orthorhombic Ca4AgZn3 [Pmm2] by r2SCAN meta-GGA => elastic stiffness constant C11 41.3 GPa, elastic stiffness constant C12 30.4 GPa, elastic stiffness constant C13 28.4 GPa, elastic stiffness constant C22 60.4 GPa, elastic stiffness constant C23 27.6 GPa, elastic stiffness constant C33 51.9 GPa
Tl2BaCr2O8 [R-3m] by r2SCAN meta-GGA => enthalpy of formation -2.03 eV atom⁻¹